DFT results

orthorhombic La4SbP2 in Cmcm was studied in r2SCAN+rVV10, where its formation energy equals -1.50 eV atom⁻¹.
Within r2SCAN+U, monoclinic InAu2CoO6 in C2/c is found to have a formation energy of -0.85 eV atom⁻¹.